Calculated properties

compound & space group & method & remark & result \\
\hline
Zn2In & P63/mmc & DFT-r2SCAN & - & width of the photon-energy range with hyperbolic dispersion 0.00 eV; average imaginary part of the interband relative permittivity (800–2500 nm) 95 \\
Sc2Se3 (scandium(III) selenide) & C2/m & DFT-r2SCAN & - & mean Sc Bader volume 10.7 Å3; mean Se Bader volume 33.2 Å3 \\
Ca8Mg2Ni & C2/m & DFT-r2SCAN & - & bulk modulus K 23 GPa \\
amorphous Nb0.8Y0.2O2.3 on GaN & - & r²SCAN with hybrid band edges & a learned potential made the glass & ΔEv (barrier for holes) 1.297 eV \\
B2Pd2Pt3 & C2/m & DFT-r2SCAN & - & EFG tensor eigenvalue Vzz for Pd -2.77 ×10²¹ V/m²; asymmetry parameter η of the Pd EFG tensor 0.44; magnitude of the Pd quadrupole coupling constant 44.2 MHz; Pd NQR frequency ν_NQR (highest line) 12.8 MHz; EFG tensor eigenvalue Vzz for B 0.56 ×10²¹ V/m² \\
Br6CuRhTl & C2 & r²SCAN+rVV10 & - & ΔHf -0.54 eV per atom \\
Al3FeRh2Ti3 & P-62m & DFT-r2SCAN & - & computed band gap 0.00 eV \\
TaW2C & Cmmm & vdW-DF-C09 & - & DOS near EF (about ±0.2 eV) 0.627 states/eV per atom; average band velocity magnitude at EF 3.561 10⁵ m/s \\